{"compound": "KRhSe2", "space_group": "R-3m", "method": "DFT-PBEsol", "volume of the conventional unit cell (hexagonal axes) [Å³]": 266.5, "number of atoms in the cell": 12}
{"compound": "GeSn3Si2N8", "space_group": "Pm", "method": "DFT-PBE", "volume of the conventional unit cell (14 atoms) [Å³]": 197.9}
{"compound": "TeSe5", "space_group": "P1", "method": "DFT-PBEsol", "volume of the conventional unit cell [Å³]": 151.8, "number of formula units Z": 1, "volume per atom [Å³]": 25.30}
{"compound": "K3B6O10Cl", "space_group": "R3m", "method": "LAK", "volume of the conventional unit cell (hexagonal axes, 60 atoms) [Å³]": 774.6, "volume per atom [Å³]": 12.91}
{"compound": "CeLaTa2Se2", "space_group": "P4mm", "method": "DFT-PBE", "volume of the conventional unit cell (6 atoms) [Å³]": 156.3, "volume per atom [Å³]": 26.05}
{"compound": "Ag2InSb", "space_group": "Pmma", "method": "DFT (LDA)", "volume of the conventional unit cell [Å³]": 176.9, "number of atoms in the cell": 8}
{"compound": "Ge5C2F2", "space_group": "P-1", "method": "r2SCAN+rVV10", "volume of the conventional unit cell (Z = 8) [Å³]": 1343}
{"compound": "TiSiO4", "space_group": "Cmmm", "method": "optB88-vdW", "volume of the conventional unit cell (12 atoms) [Å³]": 112.3}
{"compound": "IrAsBr2", "space_group": "P3m1", "method": "r2SCAN+rVV10", "volume of the conventional unit cell [Å³]": 95.44, "number of formula units Z": 1}
{"compound": "Ta8CuAuAl2", "space_group": "P422", "method": "DFT-r2SCAN", "volume of the conventional unit cell (12 atoms) [Å³]": 204.8}
{"compound": "Ta2W2MoN5", "space_group": "P3m1", "method": "PET-OMat-S (machine-learned potential)", "volume of the conventional unit cell [Å³]": 105.9, "number of atoms in the cell": 10}
{"compound": "ScNbO4", "space_group": "Cmc2_1", "method": "MACE-MPA-0 (machine-learned potential)", "volume of the conventional unit cell (24 atoms) [Å³]": 317.5}
{"compound": "WTi2Si6", "space_group": "C222", "method": "DFT-PBEsol", "volume of the conventional unit cell (Z = 2) [Å³]": 244.6}
{"compound": "SmOBr", "space_group": "P4/nmm", "method": "optB86b-vdW", "volume of the conventional unit cell [Å³]": 122.6, "number of atoms in the cell": 6}
{"compound": "LiMgPtSn", "space_group": "F-43m", "method": "DFT-r2SCAN", "volume of the conventional unit cell [Å³]": 266.9, "number of formula units Z": 4}
{"compound": "ZrTi3Ta6Si8", "space_group": "P1", "method": "HSE12s", "volume of the conventional unit cell (18 atoms) [Å³]": 282.2}
{"compound": "TiMnCoGa", "space_group": "F-43m", "method": "DFT-r2SCAN", "remark": "doubtful", "volume of the conventional unit cell (Z = 4) [Å³]": 216.7, "volume per atom [Å³]": 13.54}
{"compound": "AgTe", "space_group": "Pnma", "method": "DFT-PBEsol", "volume of the conventional unit cell (Z = 16) [Å³]": 800.0}
{"compound": "Zr3Sn", "space_group": "P6_3/mmc", "method": "MACE-MPA-0 (machine-learned potential)", "volume of the conventional unit cell [Å³]": 178.1, "number of atoms in the cell": 8}
{"compound": "MgZr3N4", "space_group": "I4/mmm", "method": "OFR2", "volume of the conventional unit cell [Å³]": 184.8, "number of formula units Z": 2, "volume per atom [Å³]": 11.55}
{"compound": "HoMn4P2", "space_group": "P4_2/mnm", "method": "DFT-PBE", "volume of the conventional unit cell (Z = 2) [Å³]": 180.3, "volume per atom [Å³]": 12.88}
{"compound": "Ba2TiSnO6", "space_group": "P4/mmm", "method": "WC", "volume of the conventional unit cell (10 atoms) [Å³]": 134.5}
{"compound": "Cs3PaO4", "space_group": "P4/mmm", "method": "DFT-r2SCAN", "volume of the conventional unit cell [Å³]": 199.2, "number of formula units Z": 1}
{"compound": "Hg3BeSeTe3", "space_group": "Pmm2", "method": "PET-MAD-S 1.6+D3(BJ) (machine-learned potential)", "volume of the conventional unit cell (8 atoms) [Å³]": 238.9}
{"compound": "spinel MgIn2O4", "method": "SevenNet-0 (machine-learned potential)", "volume of the conventional unit cell (Z = 8) [Å³]": 744.9}
{"compound": "C14H8N2Se", "space_group": "P21", "method": "r2SCAN+D4", "volume of the conventional unit cell (50 atoms) [Å³]": 534.0, "volume per atom [Å³]": 10.68}
{"compound": "Mo2TiN3", "space_group": "P-6m2", "method": "DFT-PBEsol", "volume of the conventional unit cell [Å³]": 58.40, "number of atoms in the cell": 6, "volume per atom [Å³]": 9.733}
{"compound": "Na3In2CoO6", "space_group": "C2/m", "method": "DFT-r2SCAN", "volume of the conventional unit cell [Å³]": 273.3, "number of atoms in the cell": 24, "volume per atom [Å³]": 11.39}
{"compound": "Si3Ge3N8", "space_group": "Pm", "method": "SevenNet-l3i5 (machine-learned potential)", "volume of the conventional unit cell (14 atoms) [Å³]": 162.6}
{"compound": "Ti3Mo2", "space_group": "R-3m", "method": "SevenNet-0 (machine-learned potential)", "volume of the conventional unit cell (hexagonal axes) [Å³]": 241.1, "number of formula units Z": 3, "volume per atom [Å³]": 16.07}
{"compound": "Sr4As2ClBr", "space_group": "P-1", "method": "DFT-r2SCAN", "volume of the conventional unit cell [Å³]": 507.8, "number of atoms in the cell": 16}
{"compound": "Bi8Te3", "space_group": "R-3m", "method": "r2SCAN+D4", "volume of the conventional unit cell (hexagonal axes, Z = 3) [Å³]": 1170}